## orthorhombic MgIn$_{2}$O$_{4}$ (Imma)
r²SCAN+rVV10 results
net magnetization: 0.00 μB/atom

## alpha-CaF$_{2}$
r²SCAN+rVV10 results
net magnetization: 0.00 μB/atom

## tetragonal ordered Sn$_{0.5}$Si$_{0.5}$Se$_{2}$ (P-42c)
r²SCAN with spin–orbit coupling results
remark: The undoped crystal's own electrons and holes change the coefficient by 10 μV/K or more up to 10¹⁸ per cm³ at 600 K and up to 10¹⁹ at 900 K, and the second set's often at heavier doping and lower temperature too. Those values, of which some even have their sign reversed, hang on the gap, and on giving electrons and holes the same relaxation time. r2SCAN usually makes a gap too narrow. HSE06 gives these bands a gap of 1.22 eV
σ$_{a}$/τ (undoped, 600 K): 0.0095 ×10¹⁸ per Ω m s
σ$_{a}$/τ (undoped, 900 K): 0.16 ×10¹⁸ per Ω m s
c-axis electrical conductivity per relaxation time σ/τ of the undoped material at 600 K: 0.010 ×10¹⁸ per Ω m s
c-axis electrical conductivity per relaxation time σ/τ of the undoped material at 900 K: 0.17 ×10¹⁸ per Ω m s

## Fd-3m HfMo2(100) on Pm-3m LaPb3(100)
r²SCAN+rVV10 results
work of separation W$_{sep}$: 2.79 J m⁻²
d$_{min}$ (film–substrate): 2.84 Å
contact potential difference: -0.49 eV

## monoclinic Mg$_{3}$Zn$_{4}$O$_{7}$ (C2), neutral Mg vacancy (site 2 of 2), supercell size: 28 atoms
PBEsol+SOC results
net μ$_{spin}$ per cell: 1.998 μB
highest spin moment of any atom: 0.304 μB
magnitude of the largest atomic orbital magnetic moment: 0.007 μB

## cubic Zr$_{4}$CN$_{3}$ (Pm-3m)
DFT-LDA results
density of electronic states g(E) within roughly 0.2 eV on either side of the Fermi level: 0.281 states/eV per atom

## P31c Si3N4(10-10) on Pnma GdScO3(100)
r²SCAN+rVV10 with HSE06 band edges results
remark: 4f levels left out
barrier height for holes going from Si$_{3}$N$_{4}$ to GdScO$_{3}$: 1.87 eV
barrier height for electrons going from GdScO$_{3}$ to Si$_{3}$N$_{4}$: 1.73 eV

## tetragonal LaOI (P4/nmm), for T = 600 K
r²SCAN+rVV10 results
Λ$_{median}$ of heat-carrying phonons: 15 nm
median v$_{g}$ (heat carriers): 2.2 km s⁻¹
median τ of heat-carrying phonons: 6.9 ps

## tetragonal ordered Ba$_{0.25}$Ca$_{0.75}$Se (P4/mmm), for T = 300 K
r²SCAN+rVV10 results
lattice thermal conductivity along the a axis: 4.7 W m-1 K-1
phonon thermal conductivity along b: 4.7 W m-1 K-1
c-axis lattice thermal conductivity: 2.5 W m-1 K-1

## tetragonal La$_{12}$In$_{3}$Bi (P4/mmm)
r²SCAN results
C$_{11}$: 57.1 GPa
C$_{12}$: 24.5 GPa
C$_{13}$: 26.3 GPa
C$_{33}$: 59.1 GPa
C$_{44}$: 27.8 GPa
C$_{66}$: 25.3 GPa

## TiPd4Pt3 (Immm)
r²SCAN results
real part of the relative permittivity at 633 nm: -16
ε″(633 nm): 33

## rhombohedral MgTl$_{2}$Se$_{4}$ (R-3m)
HSE06+D3(BJ) results
calculated min. direct gap: 0.681 eV